Computed values

ZnRu$_{2}$O$_{5}$ [Pmn2$_{1}$]
functional: PET-OMat, harmonic, at constant volume, on a structure that the potential relaxed and DFT didn't
MLIP harmonic C$_{V}$(298 K): 149.6 J/(mol K)

neptunium tribromide (NpBr$_{3}$) [P6$_{3}$/m]
functional: r2SCAN+rVV10
molar heat capacity at constant volume at 50 K: 49.6 J/(mol K)
molar heat capacity at constant volume at 100 K: 81.2 J/(mol K)
molar heat capacity at constant volume at 200 K: 94.4 J/(mol K)
molar heat capacity at constant volume at 298 K: 97.2 J/(mol K)
molar heat capacity at constant volume at 600 K: 99.2 J/(mol K)
molar heat capacity at constant volume at 1000 K: 99.6 J/(mol K)

Rb3U2PuO9 [P-3m1]
functional: DFT-r2SCAN
energy above hull (E$_{hull}$): 46 meV atom⁻¹
E$_{coh}$: 5.86 eV per atom
DOS at the Fermi level: 0.74 per eV per atom
Sommerfeld constant without mass enhancement: 26.4 mJ/(mol K²)
mass density: 7.63 g cm⁻³
formation energy per atom including spin-orbit coupling: -3.097 eV per atom

Zr$_{4}$PdAg [P4/mmm]
functional: DFT-r2SCAN
energy above hull (E$_{hull}$): 0.0 meV atom⁻¹
E$_{coh}$: 5.25 eV per atom
DOS at the Fermi level: 0.46 per eV per atom
Sommerfeld constant without mass enhancement: 6.48 mJ/(mol K²)
mass density: 7.75 g cm⁻³

Y$_{4}$SnSbSe$_{2}$ [P2/m]
functional: r2SCAN+rVV10
energy above hull (E$_{hull}$): 22 meV atom⁻¹
E$_{coh}$: 5.24 eV per atom
DOS at the Fermi level: 0.24 per eV per atom
Sommerfeld constant without mass enhancement: 4.64 mJ/(mol K²)
mass density: 5.83 g cm⁻³
formation energy per atom including spin-orbit coupling: -1.615 eV per atom

gamma′-TiCo$_{3}$, +0.75% [111] uniaxial strain
functional: PBEsol+DMFT
electronic specific heat coefficient C$_{el}$/T: 22.940 mJ/(mol K²)

PtPdNi$_{2}$ [R-3m], (11-20) face, t$_{film}$ = 4.0 Å
functional: PBEsol+DMFT
electronic specific heat coefficient C$_{el}$/T: 78.84 mJ/(mol K²)

LaAgMgTe3 [P21/m]
functional: r2SCAN+rVV10
molar heat capacity at constant volume at 50 K: 75.6 J/(mol K)
molar heat capacity at constant volume at 100 K: 120.6 J/(mol K)
molar heat capacity at constant volume at 200 K: 141.0 J/(mol K)
molar heat capacity at constant volume at 298 K: 145.8 J/(mol K)
molar heat capacity at constant volume at 600 K: 148.8 J/(mol K)
molar heat capacity at constant volume at 1000 K: 149.4 J/(mol K)

Rh$_{3}$In [P6$_{3}$/mmc]
functional: PBEsol+DMFT
electronic specific heat coefficient C$_{el}$/T: 8.508 mJ/(mol K²)

MoO3 [P31c]
functional: a learned potential, harmonic, at constant volume, without any electrons' part, on a structure that the potential relaxed and DFT didn't
MLIP harmonic C$_{V}$(298 K): 71.2 J/(mol K)
expt.: MoO3 (Pnma): heat capacity = 75.03 J/(mol K) (298 K)

Ti3Cu2Zn [P4/mmm], on the lattice of Sc3Cu2Zn
functional: PBEsol+DMFT
electronic specific heat coefficient C$_{el}$/T: 67.56 mJ/(mol K²)

Zn$_{4}$Ga$_{5}$Al$_{2}$ [C2/m]
functional: DFT-r2SCAN
energy above hull (E$_{hull}$): 100 meV atom⁻¹
E$_{coh}$: 2.38 eV per atom
DOS at the Fermi level: 0.34 per eV per atom
Sommerfeld constant without mass enhancement: 8.8 mJ/(mol K²)
mass density: 5.88 g cm⁻³

Ti$_{2}$Si$_{3}$ [P6$_{3}$/mmc]
functional: PBEsol+DMFT
electronic specific heat coefficient C$_{el}$/T: 6.625 mJ/(mol K²)

WMoSiGe$_{3}$ [Cm]
functional: PBEsol+DMFT
electronic specific heat coefficient C$_{el}$/T: 2.238 mJ/(mol K²)

Mn$_{2}$Co$_{5}$Ga$_{3}$ [R-3m]
functional: DFT-r2SCAN
energy above hull (E$_{hull}$): 0.0 meV atom⁻¹
E$_{coh}$: 4.08 eV per atom
DOS at the Fermi level: 0.45 per eV per atom
Sommerfeld constant without mass enhancement: 10.6 mJ/(mol K²)
mass density: 8.78 g cm⁻³

Sc$_{3}$NiPt$_{2}$In$_{3}$ [P-62m]
functional: DFT-r2SCAN
energy above hull (E$_{hull}$): 0.0 meV atom⁻¹
E$_{coh}$: 4.83 eV per atom
DOS at the Fermi level: 0.74 per eV per atom
Sommerfeld constant without mass enhancement: 15.57 mJ/(mol K²)
mass density: 9.19 g cm⁻³
formation energy per atom including spin-orbit coupling: -0.901 eV per atom

Pu$_{3}$Br$_{3}$Cl$_{4}$ [I-43d]
functional: r2SCAN+U
energy above hull (E$_{hull}$): 0.0 meV atom⁻¹
DOS at the Fermi level: 1.21 per eV per atom
Sommerfeld constant without mass enhancement: 28.6 mJ/(mol K²)
mass density: 6.56 g cm⁻³
N(E$_{F}$) including spin-orbit coupling: 1.28 per eV per atom

Y$_{10}$Sn$_{3}$Sb$_{3}$ [P-62m]
functional: DFT-r2SCAN
energy above hull (E$_{hull}$): 0.0 meV atom⁻¹
E$_{coh}$: 4.65 eV per atom
DOS at the Fermi level: 0.64 per eV per atom
Sommerfeld constant without mass enhancement: 24.2 mJ/(mol K²)
mass density: 5.94 g cm⁻³
formation energy per atom including spin-orbit coupling: -0.983 eV per atom

GaNi$_{2}$Al [Fm-3m]
functional: PBEsol+DMFT
electronic specific heat coefficient C$_{el}$/T: 4.152 mJ/(mol K²)

YRu$_{2}$P$_{2}$ [I4/mmm], shear strain of +1.12% between the [100] and [001] directions
functional: PBEsol+DMFT
electronic specific heat coefficient C$_{el}$/T: 4.735 mJ/(mol K²)

Zr$_{2}$Cr$_{30}$P$_{19}$ [P-6]
functional: DFT-r2SCAN
energy above hull (E$_{hull}$): 36 meV atom⁻¹
E$_{coh}$: 4.02 eV per atom
DOS at the Fermi level: 0.48 per eV per atom
Sommerfeld constant without mass enhancement: 57.6 mJ/(mol K²)
mass density: 5.91 g cm⁻³

Ag9In4 with Sb on 2 of 16 In sites
functional: DFT-r2SCAN
relative volume of formation: -6.02 %
enthalpy of formation from the elements: -0.0311 eV/atom
energy relative to competing phases: 0.030 eV/atom

Hf$_{10}$Ga$_{6}$N [P-31m]
functional: DFT-r2SCAN
energy above hull (E$_{hull}$): 0.0 meV atom⁻¹
E$_{coh}$: 5.75 eV per atom
DOS at the Fermi level: 0.77 per eV per atom
Sommerfeld constant without mass enhancement: 30.8 mJ/(mol K²)
mass density: 11.92 g cm⁻³
formation energy per atom including spin-orbit coupling: -0.724 eV per atom

Sc$_{5}$Co$_{2}$Pd [I4/mcm]
functional: DFT-r2SCAN
energy above hull (E$_{hull}$): 55 meV atom⁻¹
E$_{coh}$: 4.55 eV per atom
DOS at the Fermi level: 0.73 per eV per atom
Sommerfeld constant without mass enhancement: 13.76 mJ/(mol K²)
mass density: 4.97 g cm⁻³

MgAu$_{6}$Zn$_{5}$ [Cmmm]
functional: DFT-r2SCAN
energy above hull (E$_{hull}$): 9 meV atom⁻¹
E$_{coh}$: 2.76 eV per atom
DOS at the Fermi level: 0.23 per eV per atom
Sommerfeld constant without mass enhancement: 6.4 mJ/(mol K²)
mass density: 13.35 g cm⁻³
formation energy per atom including spin-orbit coupling: -0.295 eV per atom

Mg5Al7O16 [P2/m]
functional: DFT-r2SCAN
S$_{vib}$(50 K): 6 J/(mol K)
S$_{vib}$(100 K): 42 J/(mol K)
S$_{vib}$(200 K): 188 J/(mol K)
S$_{vib}$(298 K): 350 J/(mol K)
S$_{vib}$(600 K): 748 J/(mol K)
S$_{vib}$(1000 K): 1081 J/(mol K)

Ir$_{2}$B$_{3}$ [P6$_{3}$/mmc]
functional: DFT-r2SCAN
remark: doubtful: differences from other cells or methods may come from unequal k-meshes, smearings or other settings
mean coefficient of linear thermal expansion at room temperature: 6.966 ppm/K
Grüneisen parameter at room temperature: 2.010
third-law entropy at 298.15 K: 106.80 J/(mol K)

LiBaO3 [P-1]
functional: a learned potential, harmonic, at constant volume, without any electrons' part, on a structure that the potential relaxed and DFT didn't
MLIP harmonic C$_{V}$(298 K): 102.5 J/(mol K)

KPuO$_{2}$(CO$_{3}$) [P6$_{3}$/mmc]
functional: DFT-r2SCAN
molar heat capacity at constant volume at 50 K: 38.4 J/(mol K)
molar heat capacity at constant volume at 100 K: 80.0 J/(mol K)
molar heat capacity at constant volume at 200 K: 119.2 J/(mol K)
molar heat capacity at constant volume at 298 K: 140.0 J/(mol K)
molar heat capacity at constant volume at 600 K: 172.8 J/(mol K)
molar heat capacity at constant volume at 1000 K: 188.0 J/(mol K)

MgScYAl [F-43m]
functional: DFT-r2SCAN
lowest optical-branch frequency at the BZ center (negative for an imaginary mode): 188.6 cm-1
mean coefficient of linear thermal expansion at room temperature: 11.94 ppm/K
Grüneisen parameter at room temperature: 1.290
Cp (300 K): 95.68 J/(mol K)
third-law entropy at 298.15 K: 124.72 J/(mol K)

HfVB$_{2}$ [Amm2]
functional: DFT-r2SCAN
energy above hull (E$_{hull}$): 94 meV atom⁻¹
E$_{coh}$: 6.63 eV per atom
DOS at the Fermi level: 0.36 per eV per atom
Sommerfeld constant without mass enhancement: 3.40 mJ/(mol K²)
mass density: 9.48 g cm⁻³
formation energy per atom including spin-orbit coupling: -0.775 eV per atom

amorphous Zr64Ti8Nb6Te22 oxide
functional: r2SCAN+rVV10
remark: a learned potential made the glass
vibrational entropy (300 K): 2.36 k_B per atom
zero-point vibrational energy: 67.9 meV atom⁻¹